Calculated properties

RbLi₂Mg₂F₇ [No. 139]
functional: r2SCAN
m_e*: 0.56 m0

KBa4Sb3O [I4/mcm], at 600 K
functional: r2SCAN+rVV10
median mean free path of heat-carrying phonons: 13 nm
κ-weighted median phonon speed: 1.8 km s⁻¹
median relaxation time of heat-carrying phonons: 7.1 ps

dipotassium sulfite [No. 164], hole-type charge carriers
functional: HSE06+SOC
remark: The holes are so heavy that they may hop rather than move in bands, which the calculation assumes
thermopower S with 1e+18 carriers/cm³ at room temperature: 742 μV/K
thermopower S with 1e+19 carriers/cm³ at room temperature: 544 μV/K
thermopower S with 1e+20 carriers/cm³ at room temperature: 346 μV/K
thermopower S with 1e+21 carriers/cm³ at room temperature: 157 μV/K

indium monoantimonide [No. 160], on the lattice of BiSb
functional: PBEsol
elastic Debye temperature θ_D: 141.3 K
observed: unstrained InSb (F-43m): Debye temperature 202 K

LiMn₂In [No. 225]
functional: r2SCAN
V/N: 16.9 Å³/atom

K₂InI₃ [No. 71]
functional: r2SCAN+rVV10 shifted to the HSE06 gap
index of refraction for a-polarized light (589 nm): 2.07
refractive index n_b at 589 nm: 2.24
RI at 589 nm (along c): 2.07

SrAu₁₀In [No. 47]
functional: r2SCAN
resistivity–mean free path product along the worst axis: 21.4 ×10⁻¹⁶ Ω m²

TiSiGe [No. 43]
functional: r2SCAN
computed band-gap energy: 0.00 eV

CuInTeS [Cc], (010) surface
functional: r2SCAN+rVV10
surface ionisation potential from a semi-local functional: 4.96 eV
surface χ (semilocal DFT): 4.35 eV

LaScNi₂Ga₂ [No. 164], (101̄1) slab, terminated by Sc over Ni and, on the other side, terminated by Ni over Ga
functional: r2SCAN
avg. surface energy γ_s: 1.34 J/m2
tensile surface stress averaged over both faces and all in-plane directions: 0.4 N/m

SrCaSn₂P₂ [No. 99]
functional: r2SCAN+rVV10
free-carrier plasma frequency: 4.25 eV
rms band velocity at the Fermi level: 8.43 ×10⁵ m/s
ρ_0λ product: 25.7 ×10⁻¹⁶ Ω m²
minimum plasma frequency: 1.90 eV
maximum plasma frequency: 5.03 eV
product of resistivity and electron mean free path along the most favourable axis: 19.3 ×10⁻¹⁶ Ω m²

BaPtGa [No. 198], (110) slab, terminated by Ba over BaPtGa
functional: r2SCAN
outward shift δz of outer Ba atoms with respect to mid-slab: -0.15 angstrom

Lu2Co(SO4)2(TeO3)2 [P-1]
functional: r2SCAN+U
phonon free energy F_ph(50 K): 79 meV per atom
phonon free energy F_ph(100 K): 77 meV per atom
phonon free energy F_ph(200 K): 66 meV per atom
phonon free energy F_ph(298 K): 49 meV per atom
phonon free energy F_ph(600 K): -39 meV per atom
phonon free energy F_ph(1000 K): -208 meV per atom

Ti3Fe3N [Fd-3m]
functional: r2SCAN
enthalpy of formation: -0.73 eV atom⁻¹

SrCaZnF6 [P-31c], at 300 K
functional: r2SCAN
percentage ratio of third-order to harmonic forces under classical thermal sampling: 25
4ph percentage of the scattering rate of heat-carrying modes: 12
100 × κ_C/(κ_P + κ_C): 21

Sc₂Cu₂Ag [No. 127]
functional: r2SCAN
Sc 3d contribution to N(E_F) in states per eV per Sc atom: 1.16
Cu 3d contribution to N(E_F) in states per eV per Cu atom: 0.077
Ag 4d contribution to N(E_F) in states per eV per Ag atom: 0.040

Rb2Li14Pb3O14 [Immm], antisite Rb on the Li sublattice, Wyckoff position 16o (0.23, 0.34, 0.13)
functional: r2SCAN with HSE06 band edges
zero-phonon transition energy for electron capture by the q = +1 defect: 2.34 eV
relaxation energy for electron capture in charge state +1: 1.03 eV
mean phonon energy of the q → q − 1 electron-capture transition with q = +1: 57 meV
lower bound to the Huang-Rhys S factor for electron capture at a centre in charge state +1: 18.3
classical energy barrier to non-radiative electron capture by the defect in charge state +1: 0.41 eV
emission peak energy for radiative electron capture in charge state +1: 1.31 eV

V₂WSe₆ [No. 12]
functional: r2SCAN+rVV10
g(E_F): 0.26 per eV per atom

SrPbMgO2ICl [Cm]
functional: r2SCAN
V/N: 23.5 Å³/atom

Ba2VN3 [Cmce]
functional: r2SCAN shifted to the HSE06 gap
index of refraction for a-polarized light (589 nm): 2.77
refractive index n_b at 589 nm: 2.77
RI at 589 nm (along c): 2.82

Nb2Ir2SnSi [Pm]
functional: r2SCAN
computed band-gap energy: 0.73 eV

MgCu4Zn [F-43m]
functional: PBEsol
min. optical phonon freq. at Γ (imag. as negative): 79.38 1/cm

Ru₃WO₈ [No. 71]
functional: r2SCAN
V/N: 10.7 Å³/atom

KBaRhF₆ [No. 216]
functional: r2SCAN
mean net atomic charge of K from Bader analysis: 0.90 e
mean net atomic charge of Ba from Bader analysis: 1.75 e
mean net atomic charge of Rh from Bader analysis: 1.58 e
mean net atomic charge of F from Bader analysis: -0.71 e